| Formula | Symmetry | System | Method | Remark | Result |
|---|---|---|---|---|---|
| K2LaBiTe4 | P2/m | - | vdW-DF2 | - | calculated smallest direct gap 1.525 eV |
| TbRh3B2 | P6/mmm | - | r2SCAN+rVV10 | - | largest principal value of ωp 7.55 eV; ratio of the largest to the intermediate principal plasma frequency 2.5 |
| Cu2HgGeSeS3 | Cm | hole-type charge carriers | HSE06 + SOC | - | Seebeck coefficient at 900 K and a carrier concentration of 1e+18 cm⁻³ 652 μV/K; Seebeck coefficient at 900 K and a carrier concentration of 1e+19 cm⁻³ 516 μV/K; Seebeck coefficient at 900 K and a carrier concentration of 1e+20 cm⁻³ 325 μV/K; Seebeck coefficient at 900 K and a carrier concentration of 1e+21 cm⁻³ 156 μV/K |
| Fe3CoSi4 | R3 | - | r2SCAN | metallic, and in good metals electrons carry most of the heat | ratio of bulk modulus to shear modulus 1.85; speed of longitudinal sound waves 7.69 km/s; shear-wave speed cs 4.31 km/s; mean sound velocity vm 4.80 km/s; Debye characteristic temperature 647 K; theoretical minimum κL 1.9 W/m·K |
| Li4ZnN3H3 | Imm2 | - | r2SCAN | - | nearest-neighbour bond length d(N–H) 1.02 Å; nearest-neighbour bond length d(Li–N) 1.96 Å; nearest-neighbour bond length d(Zn–N) 2.02 Å |
| Pr3HfAs2F7 | P-3m1 | - | r2SCAN | - | ρ 7.05 g/cm^3; energy above the convex hull of competing phases 28 meV per atom |
| strontium pyrotantalate | Fd-3m | hole-type charge carriers | HSE06 + SOC | - | Seebeck coefficient at 900 K and a carrier concentration of 1e+18 cm⁻³ 797 μV/K; Seebeck coefficient at 900 K and a carrier concentration of 1e+19 cm⁻³ 599 μV/K; Seebeck coefficient at 900 K and a carrier concentration of 1e+20 cm⁻³ 400 μV/K; Seebeck coefficient at 900 K and a carrier concentration of 1e+21 cm⁻³ 205 μV/K |
| Pd4Pt3Ga | C2/m | - | r2SCAN | - | shear modulus G 46.4 GPa; Young modulus 130 GPa; Poisson coefficient 0.40; ρ 15 g/cm^3; hydrostatic bulk modulus 213 GPa; universal elastic anisotropy (AU) 2.0 |
| In2TeSSe | Cc | - | r2SCAN | - | static dielectric constant 8.4 |
| Zr6ZnSn | Pm-3 | - | r2SCAN | - | magnetic moment 0.00 Bohr magnetons per atom |
| Mg2Al2Se5 | P-3m1 | Mn on Mg's site | r2SCAN+rVV10 with HSE06 band edges | - | unpaired electron count at charge +2 3; unpaired electron count at charge +1 4; unpaired electron count at charge 0 5 |
| I4/mmm Sr2ZnN2(001) on P4/nmm SnO(001) | - | - | r2SCAN+rVV10 with HSE06 band edges | - | valence-band edge of Sr2ZnN2 above that of SnO 0.0234 eV; conduction-band edge of Sr2ZnN2 above that of SnO 1.40 eV |